Crystal & Symmetry & Theory & Refractive index at long wavelengths & Electronic permittivity & Refractive index at 589 nm & Birefringence at long wavelengths & Birefringence at 589 nm & Abbe number \\
\hline
Ca(BF4)F & C2/c & r2SCAN shifted to the HSE06 gap & 1.32 & 1.76 & 1.33 & 0.027 & 0.028 & 120 \\
C$_3$H$_7$BaN$_3$O$_3$S$_3$ & P2$_1$/c & r2SCAN+rVV10 shifted to the HSE06 gap & 1.93 & 3.74 & 2.02 & 0.181 & 0.210 & 14 \\